Simulation summary

Cu₂AuZn₃ [P4/mmm]
functional: optB88-vdW
volume of the conventional unit cell (6 atoms): 81.66 Å³

BeZnCdS₂Se [P2₁]
functional: SCAN0
cell volume V (Z = 2): 239.2 Å³

Sn₄CdTe₅ [P6̄m2]
functional: PBEsol
unit cell volume: 754.4 Å³
number of atoms in the cell: 20

Sc₂Ir₂Zn [Immm]
functional: r2SCAN
unit-cell volume: 175.0 Å³
number of formula units Z: 2

Ni₆GeB₂ [Immm]
functional: r2SCAN
unit cell volume (Z = 4): 347.4 Å³

C₄H₁₂F₄O₂Se₂Sn₂ [P1̄]
functional: r2SCAN+D3(BJ)
unit-cell volume: 306.0 Å³
number of atoms in the cell: 26
volume per atom: 11.77 Å³

rhombohedral Mn₅Al₈
functional: r2SCAN
cell volume (hexagonal axes, 78 atoms): 1114 Å³
volume per atom: 14.28 Å³

magnesium hexafluorotitanate [R3̄]
functional: r2SCAN
volume of the unit cell (hexagonal axes): 316.3 Å³
number of formula units Z: 3

Rh3Sn3Ge4 [Im-3m]
functional: r2SCAN
cell volume V (Z = 4): 729.6 Å³

VInAs [C2]
functional: MACE-MPA-0 (machine-learned potential)
remark: doubtful: it relaxed to a cell whose proportions differ from the given one's by over 8%
cell volume (Z = 6): 339.9 Å³

Pb₁₀S₈TeSe [P1̄]
functional: PET-OMat-S (machine-learned potential)
volume of the conventional unit cell: 562.9 Å³
number of formula units Z: 1
volume per atom: 28.15 Å³

zirconium triiodide [Pmmn]
functional: r2SCAN
volume of the conventional unit cell: 667.7 Å³
number of formula units Z: 4
volume per atom: 41.73 Å³